Simulation summary

## ThB2C [Pmma]
r2SCAN+rVV10 results
volume of the conventional unit cell: 98.88 Å³
number of formula units Z: 2

## BrClIn<sub>2</sub> [P4/mmm]
WC results
volume of the conventional unit cell: 110.6 Å³
number of atoms in the cell: 4

## Be<sub>2</sub>Ge<sub>2</sub>Pb [P4/nmm]
PET-OMAD-S (machine-learned potential) results
volume of the conventional unit cell: 166.8 Å³
number of formula units Z: 2

## AgAlBr<sub>3</sub>I [P1]
DFT-r2SCAN results
volume of the conventional unit cell: 212.0 Å³
number of formula units Z: 1

## Zn2BeH2F4 [C2]
DFT-r2SCAN results
volume of the conventional unit cell: 214.9 Å³
number of atoms in the cell: 18

## LiNaRb<sub>2</sub>S<sub>2</sub> [Ibam]
r2SCAN+rVV10 results
volume of the conventional unit cell: 604.1 Å³
number of formula units Z: 4

## Fe<sub>3</sub>Zr [Pm-3m]
DFT-r2SCAN results
volume of the conventional unit cell: 56.24 Å³
number of atoms in the cell: 4

## AlPd<sub>5</sub>Se<sub>2</sub> [I4/mmm]
DFT-r2SCAN results
volume of the conventional unit cell (16 atoms): 290.7 Å³

## GeTi3O8 [R3m]
DFT-PBEsol results
volume of the conventional unit cell (hexagonal axes): 842.5 Å³
number of atoms in the cell: 36
volume per atom: 23.40 Å³

## Ag<sub>3</sub>LiSc<sub>4</sub>Se<sub>8</sub> [I-4]
DFT-r2SCAN results
volume of the conventional unit cell (32 atoms): 695.7 Å³

## Sc2InS4 [Fd-3m]
DFT-r2SCAN results
volume of the conventional unit cell (56 atoms): 1266 Å³
volume per atom: 22.60 Å³

## Ba<sub>2</sub>LaPd<sub>4</sub>Y [Pmm2]
DFT-r2SCAN results
volume of the conventional unit cell (Z = 1): 221.5 Å³